DFT results

| Crystal | Space group | Method | Remark | Result |
|---|---|---|---|---|
| WTa5Cr2N8 | No. 12 | RPBE | another spin order may be lower | total spin moment 1.47 μB/formula unit |
| Sc3SbS6 | No. 146 | r2SCAN+rVV10 | - | net magnetic moment 0.00 μB per formula unit |
| PbMn4Se2Te3 | No. 119 | WC | another spin order may be lower | total spin moment 19.96 μB/formula unit |
| Heusler Ru2MnGa | No. 225 | r2SCAN+SOC | not the ground state | total magnetic moment 2.21 μB/formula unit |
| LiIn | No. 221 | DFT (PBEsol) | - | total moment μ_tot 0.00 μB per formula unit |
| RbLi2I2Br | No. 115 | r2SCAN+rVV10 | - | total magnetic moment per formula unit 0.00 μB |
| Y2CH2 | No. 164 | HSE06+D3 | - | total spin moment 0.00 μB/formula unit |
| MnAu5Ag2 | I4/mmm | DFT-LDA | other calculations of this phase find no net moment | total magnetic moment per formula unit 4.23 μB |
| CuHg2BSe4 | No. 82 | HSE06 hybrid DFT | - | total spin moment 0.00 μB per formula unit |
| arsenic monoxide (AsO) | No. 156 | r2SCAN+rVV10 | - | net magnetic moment 0.00 μB per formula unit |
| ZrIrCoAl | F-43m | HISS | other calculations of this phase find no net moment | total magnetic moment 1.0 μB per formula unit |
| Mg4Hg4Si8P15N | No. 1 | r2SCANh | - | magnetic moment per formula unit 0.00 μB |
| Co3FePdNi3 | No. 99 | r2SCAN meta-GGA | another spin order may be lower | magnetic moment 10.93 μB/formula unit |
| copper oxyselenite (Cu2O(SeO3)) | No. 9 | r2SCAN+U+rVV10 | - | magnetic moment 0.00 μB per formula unit |
| ScNiSi | No. 62 | DFT (PBE) | - | total magnetic moment 0.00 μB per formula unit |
| Ag3CuRu2 | No. 38 | mBEEF | another spin order may be lower | net magnetic moment 3.85 μB/formula unit |
| Co2AgCu3Al2 | No. 160 | DFT (PBEsol) | another spin order may be lower | total magnetic moment 1.20 μB per formula unit |
| In3SnO6 | No. 148 | HSE06 hybrid DFT | - | magnetic moment per formula unit 0.00 μB |
| wurtz-stannite AgCd2GaS4 | - | HSE06 hybrid DFT | - | magnetic moment per formula unit 0.00 μB |
| La2YbS4 | No. 122 | r2SCAN meta-GGA | - | magnetic moment per formula unit 0.00 μB |
| FeCd2 | No. 63 | r2SCAN meta-GGA | another spin order may be lower | total magnetic moment per formula unit 2.74 μB |
| LiPd2Al | No. 225 | DFT (PBE) | - | net magnetic moment 0.00 μB per formula unit |
| YCI | C2/m | DFT (PBE) | - | magnetic moment 0.00 μB per formula unit |
| Co3Pt3Ni | R3m | GAM | another spin order may be lower | total spin moment 7.28 μB/formula unit |
| La2NiCu | No. 225 | r2SCAN meta-GGA | - | magnetic moment 0.00 μB/formula unit |
| CaLa | No. 129 | r2SCAN meta-GGA | - | total spin moment 0.00 μB per formula unit |
| yttrium monocarbide (YC) | No. 141 | r2SCAN meta-GGA | - | net moment per formula unit 0.00 μB |
| EuCaGe | Pnma | PBE+U | - | net moment per formula unit 0.00 μB |
| Mn2Co5Sn | No. 38 | r2SCAN meta-GGA | - | net moment 15.0 μB/formula unit |
| Li2CeP2 | No. 164 | r2SCAN meta-GGA | - | net magnetic moment 0.00 μB per formula unit |
| Y2CuGe3 | Fmmm | r2SCAN+rVV10 | - | net moment 0.00 μB/formula unit |
| Y2Mo3N6 | No. 189 | r2SCAN meta-GGA | - | total spin moment 0.00 μB/formula unit |